{"formula": "Re2C", "sg": "P63/mmc", "xc": "r²SCAN", "width of hyperbolic range [eV]": 0.00, "mean interband ε2 from 800 to 2500 nm": 8.1}